Computed values

Crystal & Symmetry & Functional & Remark & Bulk modulus K [GPa] \\
\hline
MgPt₅Sb & P4/mmm & r2SCAN & - & 189 \\
VFeCoAu & Pmmm & r2SCAN & doubtful & 129 \\